Calculated properties

1. Ta2GaC (R3m, rhombohedral): rev-vdW-DF2 ΔHf -0.59 eV/atom
2. YNbN2 (P63/mmc), electrons: r²SCAN + SOC (remark: The undoped crystal's own electrons and holes change the coefficient by 10 μV/K or more up to 10¹⁹ per cm³ at 300 K, up to 10¹⁹ at 600 K and up to 10²⁰ at 900 K, and the second set's often at heavier doping and lower temperature too. Those values, of which some even have their sign reversed, hang on the gap, and on giving electrons and holes the same relaxation time. r2SCAN usually makes a gap too narrow. HSE06 gives these bands a gap of 0.35 eV) S at carrier concentration 1e+19 cm⁻³ and T = 300 K -234 uV/K, S at carrier concentration 1e+20 cm⁻³ and T = 300 K -109 uV/K, S at carrier concentration 1e+21 cm⁻³ and T = 300 K -34 uV/K